First-principles data

W₄CrSiB₂ (space group I4/mcm) was studied in DFT-r2SCAN, where its net spin moment equals 0.0 μB per atom.

Within DFT-r2SCAN, KLiTe (space group P6₃/mmc) is found to have a net spin moment of 0.0 μB per atom.

Within r2SCAN+U, CsBaCrF₆ (space group P3m1) (remark: the magnetic order is undecided) is found to have a net spin moment of 0.3 μB per atom.

CaMgPt (space group I4/mmm) was studied in DFT-PBEsol, where its net spin moment equals 0.0 μB per atom.

Within r2SCAN+rVV10, Ca₂TiO₄ (space group I4/mmm) is found to have a net spin moment of 0.0 μB per atom.

Within DFT-r2SCAN, BaCdThO₄ (space group Cmc2₁) is found to have a net spin moment of 0.0 μB per atom.

Mn3Se2S (space group P-62m) was studied in r2SCAN+rVV10, where its net spin moment equals 0.0 μB per atom.

Cs₆OS₂ (space group Fm3̄m) was studied in r2SCAN+rVV10, where its net spin moment equals 0.0 μB per atom.

ScZrCo₂Ga₂ (space group Pmn2₁) was studied in DFT-PBE, where its net spin moment equals 0.0 μB per atom.

Within DFT-r2SCAN, Ni₄AlSi (space group Pmn2₁) is found to have a net spin moment of 0.0 μB per atom.

CaCu₂ (space group Imma) was studied in DFT-r2SCAN, where its net spin moment equals 0.0 μB per atom.

Within DFT-r2SCAN, RbMn₂Cl₂F₅ (space group I4/mmm) is found to have a net spin moment of 0.8 μB per atom.